DFT results

Sr4BaS5 in I4/mmm; PET-OMAD-S (machine-learned potential); frequency of the lowest Γ-point optical mode (negative values denote imaginary frequencies) 44.52 1/cm